According to r²SCAN+rVV10, SrZr2N3 (P-3m1, No. 164) has a unit cell volume of 81.24 Å³ and a number of formula units Z of 1. According to GFN1-xTB (tight binding), CuAu-ordered GaAlAs2 (P-4m2, No. 115) has a unit cell volume of 91.22 Å³ and a number of formula units Z of 1. At the GGA-PBEsol level, Ir5InAl4 (P4/mmm, No. 123) shows a unit cell volume (10 atoms) of 140.3 Å³. At the r²SCAN+D3(BJ) level, ScBi3Sb2Te9 (P3m1, No. 156) shows a unit cell volume (15 atoms) of 500.8 Å³. According to PET-OMAD-S (machine-learned potential), Sc2SbS (Pmmn) has a unit cell volume of 168.6 Å³, a number of atoms in the cell of 8 and a volume per atom of 21.07 Å³. At the GGA-PBEsol level, Pt2CuAl (Pmmm) shows a unit cell volume (4 atoms) of 54.43 Å³ and a volume per atom of 13.61 Å³. At the r²SCAN level, Au5Pd (R32, No. 155) shows a unit cell volume (hexagonal axes, 18 atoms) of 307.7 Å³ and a volume per atom of 17.09 Å³. At the GGA-PBEsol level, Co2Pd (I4/mcm, No. 140) shows a unit cell volume (Z = 4) of 158.7 Å³. According to PET-OMat-S (machine-learned potential), Mg2HfAu2Ga2 (R-3m, No. 166) has a unit cell volume (hexagonal axes) of 398.9 Å³, a number of atoms in the cell of 21 and a volume per atom of 18.99 Å³. According to r²SCAN, Sc2MoN (P4/nmm, No. 129) has a unit cell volume (Z = 2) of 121.2 Å³. At the DFT-LDA level, Pt2Cu (Fd-3m, No. 227) shows a unit cell volume of 375.5 Å³, a number of formula units Z of 8 and a volume per atom of 15.65 Å³. According to GGA-PBEsol, WNbRuCu (P2/m, No. 10) has a unit cell volume (Z = 1) of 57.89 Å³.